Calculated properties

Q: What does PBEsol+DMFT give for IrCoSi2 in Pmn21?
A: The Sommerfeld coefficient is 4.024 mJ/(mol K²).

Task: estimate the r2SCAN result for amorphous Co42Fe23B21Si14 (remark: a learned potential made the glass).
Answer: lattice vibrational entropy at 300 K 2.75 k_B per atom and zero-point vibrational energy (ZPVE) 53.8 meV per atom